First-principles data

| Compound | Method | Remark | log10 of the doping limit in cm⁻³ |
|---|---|---|---|
| Ge, doped with 10^19.7 cm⁻³ Ga, grown at 600 °C | VASP (PBEsol with hybrid band edges) | in holes, at the solubility limit | 20.39 |
| GaAs grown at 1000 °C (anion share 0.7) with Mg at a doping level of 10^18.4 cm⁻³ | VASP (PBEsol with hybrid band edges) | in holes, at the solubility limit | 19.25 |
| cubic BN, doped with 10^19.65 cm⁻³ Be, grown at 1700 °C with anion share 1 | Our DFT code (r2SCAN) | in holes, at the solubility limit | 19.56 |
| Si:Ga (N_Ga = 10^19.1 cm⁻³, T_growth = 1200 °C) | Our DFT code (r2SCAN) | in holes, at the solubility limit | 20.51 |
| GaSb grown in a hydrogen ambient (10^−3 bar, 700 °C, anion share 1) with Zn at a doping level of 10^19.95 cm⁻³ and given a post-growth anneal at 500 °C | VASP (PBEsol with hybrid band edges) | in holes, at the solubility limit | 20.49 |
| GaAs with 50% GaP, doped with 10^19.25 cm⁻³ Zn, grown at 800 °C with anion share 0.45 and 10^−1 bar of hydrogen, annealed at 550 °C | VASP (PBEsol with hybrid band edges) | in holes, at the solubility limit | 19.46 |
| SnS grown at 450 °C with anion share 1, incorporating 50% SnSe and 10^18.9 sodium atoms per cm³ | VASP (PBEsol with hybrid band edges) | in holes, at the solubility limit | 20.03 |
| BAs grown in a hydrogen ambient (10^−3 bar, 900 °C, anion share 0.5) with Be at a doping level of 10^19.4 cm⁻³ and given a post-growth anneal at 575 °C | Our DFT code (r2SCAN) | in holes, at the solubility limit | 19.52 |
| GaSb grown in a hydrogen ambient (10^−3 bar, 520 °C, anion share 0) with Ge at a doping level of 10^20.45 cm⁻³ and given a post-growth anneal at 350 °C | VASP (PBEsol with hybrid band edges) | in holes, at the solubility limit | 20.16 |
| BP grown in a hydrogen ambient (10^−1 bar, 1100 °C, anion share 1) with Be at a doping level of 10^18.54 cm⁻³ and given a post-growth anneal at 700 °C | Our DFT code (r2SCAN) | in holes, at the solubility limit | 18.01 |
| BAs with 25% BP, doped with 10^18.78 cm⁻³ Be, grown at 900 °C with anion share 0 | VASP (PBEsol) | in holes, at the solubility limit | 19.70 |
| ZnTe grown at 950 °C with anion share 1, incorporating 20% CdTe and 10^17 lithium atoms per cm³ | VASP (PBEsol with hybrid band edges) | in holes, at the solubility limit | 18.53 |